{"formula": "Ga4Se3S", "sg": "Cm", "case": "Cm order with 44% unlike pairs", "xc": "PBEsol+D3(BJ)", "remark": "doubtful: it includes the strain energy of another functional's geometry", "energy difference ΔE with respect to the Cm arrangement having 39% dissimilar-atom pairs [meV per atom]": -2.383}